r²SCAN gives double perovskite NaNd2IrO6 a mean phonon frequency ⟨ω⟩ for Na atoms of 268 1/cm, a mean phonon frequency ⟨ω⟩ for Nd atoms of 128 1/cm, a mean phonon frequency ⟨ω⟩ for Ir atoms of 195 1/cm and a mean phonon frequency ⟨ω⟩ for O atoms of 412 1/cm.

PET-OMat-S (machine-learned potential) predicts that D019 Fe3Ge (+2.4% [0001] uniaxial strain, lateral dimensions fixed) has an energy relative to the unstrained structure of 4.868 meV per atom and a σ_uniaxial (tensile > 0) of 5.328 GPa.

r²SCAN gives CdIn2GeN4 [I-42m] a pressure coefficient of the highest-frequency mode of 6.4 cm-1/GPa, a Grüneisen parameter of the highest-frequency mode of 1.35, a smallest Gruneisen parameter of phonon modes at 50 cm-1 and above of 0.0 and a B of 150 GPa.

r2SCAN+rVV10 with HSE06 band edges predicts that a Te vacancy defect in K2Te3 (potassium tritelluride) [Pnma] (growth environment most conducive to this defect, lattice site 4c (0.24, 0.25, 0.79)) (remark: further charges may be stable) has an E_f(q = 0, E_F = E_VBM) of 0.70 eV, an E_f(q = -1, E_F = E_VBM) of 1.81 eV and an E_f(q = -2, E_F = E_VBM) of 2.77 eV.

r²SCAN predicts that KCu2VS4 [Ama2] (at a temperature of 300 K) has a κ_L along a of 0.37 W/m-K, a κ_lat (b axis) of 0.28 W/m-K and a phonon thermal conductivity parallel to c of 0.68 W/m-K.

r²SCAN gives CuB2S4O16 [P-1] a Pugh's ductility index (B/G) of 1.54, a longitudinal speed of sound of 4.50 km/s, a S-wave velocity V_S of 2.65 km/s, a v_m of 2.94 km/s, a Debye temperature of 383 K and a lower limit of lattice thermal conductivity of 1.0 W/m-K.

r2SCAN+rVV10 shifted to the HSE06 gap gives PbY2I2 [P-3m1] a long-wavelength refractive index of 3.40, a high-frequency dielectric constant of 11.6, a refractive index n (λ = 589 nm) of 2.35, a zero-frequency electronic birefringence Δn(0) of 0.752, a Δn at 589 nm of 1.805 and a direct-transition absorption onset at α = 1 × 10⁴ cm⁻¹ of 0.92 eV.

AFQMC on cohesion (with the RPA's size correction) gives CaMgSi (calcium magnesium silicide) [Pnma] an atomisation energy per atom calculated with AFQMC of 3.16 eV per atom and a correlation fraction of the cohesive energy (E_coh^corr/E_coh) of 41 %.